First-principles data

| crystal | space group | theory | result |
|---|---|---|---|
| monoclinic yttrium(III) selenide (Y2Se3) | P21/m | PET-OMAD-S (machine-learned potential) | unit cell volume 281.8 Å³; number of atoms in the cell 10; volume per atom 28.18 Å³ |
| cubic TiFe3 | Pm-3m | DFT-PBEsol | unit cell volume (Z = 1) 45.83 Å³ |
| orthorhombic TaNb2V3Mn6 | Cmmm | SG4 | unit cell volume 305.4 Å³; number of atoms in the cell 24; volume per atom 12.72 Å³ |
| rhombohedral Hf2ZrSe6 | R-3 | PBE+D3(BJ) | unit cell volume (hexagonal axes) 656.1 Å³; number of formula units Z 3; volume per atom 24.30 Å³ |
| orthorhombic CaFeRh | Imma | DFT-r2SCAN | unit cell volume (12 atoms) 209.8 Å³; volume per atom 17.48 Å³ |
| orthorhombic AgAu2I3 | C2221 | r²SCAN+rVV10 | unit cell volume (24 atoms) 789.4 Å³ |
| rhombohedral ZnNiO2 | R-3m | r²SCAN+U | unit cell volume (hexagonal axes) 113.4 Å³; number of atoms in the cell 12 |
| triclinic Si2O(PO4)2 | P1 | r²SCAN+rVV10 | unit cell volume (Z = 2) 325.3 Å³ |
| monoclinic Mg4S2I3Br | Cm | r²SCAN+D3(BJ)-ATM | unit cell volume 520.7 Å³; number of formula units Z 2; volume per atom 26.04 Å³ |
| orthorhombic Nb2GeN | Cmcm | DFT-r2SCAN | unit cell volume 219.2 Å³; number of atoms in the cell 16 |
| orthorhombic TaNb2Mn | Immm | DFT-PBEsol | unit cell volume 125.8 Å³; number of atoms in the cell 8 |
| MgAg2GeSSe3 | Cm | MACE-MPA-0 (machine-learned potential) | unit cell volume (Z = 2) 413.6 Å³ |
| cubic NiCu | Pm-3m | r²SCAN+rVV10 | unit cell volume 21.69 Å³; number of formula units Z 1 |
| Li6VCl8 | Fm-3m | r²SCAN+U | unit cell volume 1080 Å³; number of formula units Z 4; volume per atom 18.00 Å³ |
| tetragonal TlNiSb2 | P-4m2 | revPBE | unit cell volume 124.7 Å³; number of formula units Z 1; volume per atom 31.18 Å³ |
| cubic Ba2RuFeO6 | Fm-3m | PET-OMat-S (machine-learned potential) | unit cell volume 530.4 Å³; number of formula units Z 4; volume per atom 13.26 Å³ |
| CsK2InCl6 | R3 | DFT-r2SCAN | unit cell volume (hexagonal axes, Z = 3) 1039 Å³ |
| tetragonal InSn3 | I4/mmm | MACE-MPA-0 (machine-learned potential) | unit cell volume (Z = 2) 220.2 Å³ |
| tetragonal TaNb2Si2 | P4/mbm | MS-B86bl | unit cell volume (10 atoms) 157.1 Å³ |
| rhombohedral K2PbNp3S8 | R3m | r²SCAN+rVV10 | unit cell volume (hexagonal axes) 1284 Å³; number of formula units Z 3 |
| monoclinic Ag2SbF8 | C2/m | DFT-PBEsol | unit cell volume 340.8 Å³; number of formula units Z 2 |
| monoclinic Sc4N2S3 | C2/c | DFT-r2SCAN | unit cell volume 597.2 Å³; number of formula units Z 4 |
| CdZnTe2 | Pmc21 | DFT-r2SCAN | unit cell volume 254.4 Å³; number of formula units Z 2 |
| tetragonal Rb5NaI4 | I4/m | r²SCAN+rVV10 | unit cell volume 1044 Å³; number of formula units Z 2 |
| CdBe3SeTe3 | Amm2 | DFT-HSE06 | unit cell volume (Z = 2) 382.9 Å³; volume per atom 23.93 Å³ |
| orthorhombic SnGe | F222 | GFN1-xTB (tight binding) | unit cell volume 489.3 Å³; number of formula units Z 12 |
| alpha-zinc pyrovanadate | - | DFT-PBEsol | unit cell volume (Z = 4) 584.8 Å³; volume per atom 13.29 Å³ |
| cubic Sc2Co21B6 | Fm-3m | DFT-r2SCAN | unit cell volume (Z = 4) 1168 Å³; volume per atom 10.07 Å³ |
| orthorhombic LiSi2P3 | Cmc21 | LAK | unit cell volume (Z = 4) 464.4 Å³; volume per atom 19.35 Å³ |
| rhombohedral PbSnBi2 | R3m | DFT (LDA) | unit cell volume (hexagonal axes) 372.1 Å³; number of atoms in the cell 12 |
| triclinic La4TeSe2S5 | P1 | DFT-r2SCAN | unit cell volume 304.3 Å³; number of atoms in the cell 12 |
| rutile iron(II) fluoride | P42/mnm | HSEsol | unit cell volume (Z = 2) 71.10 Å³ |